crystal & symmetry & method & remark & result \\
\hline
Ti$_{2}$PdC & P6$_{3}$/mmc, hexagonal & r2SCAN meta-GGA & - & conventional cell volume 104.6 Å³; number of atoms in the cell 8 \\
WMoS4 & P-6m2 & DFT-LDA & - & conventional cell volume 102.4 Å³; number of formula units Z 1; volume per atom 17.06 Å³ \\
TmZn$_{2}$ & Imma, orthorhombic & r2SCAN meta-GGA & - & conventional cell volume (Z = 4) 226.1 Å³; volume per atom 18.84 Å³ \\
CoMg & Pm$\bar{3}$m, cubic & HSE06 hybrid DFT & doubtful & conventional cell volume 33.61 Å³; number of atoms in the cell 2 \\
Cr$_{6}$Ir$_{7}$In$_{8}$Al$_{8}$ & Fmm2, orthorhombic & GGA-PBE & - & conventional cell volume (Z = 4) 2038 Å³ \\
Hf$_{2}$TiS$_{3}$ & P$\bar{6}$2c, hexagonal & GGA-PBEsol & - & conventional cell volume 191.6 Å³; number of formula units Z 2; volume per atom 15.96 Å³ \\
ScZr3C3 & P2/m & r²SCAN+rVV10 & - & conventional cell volume (42 atoms) 625.8 Å³; volume per atom 14.90 Å³ \\
cubic double perovskite strontium aluminum niobate & - & GGA-PBEsol & - & conventional cell volume (Z = 4) 468.2 Å³ \\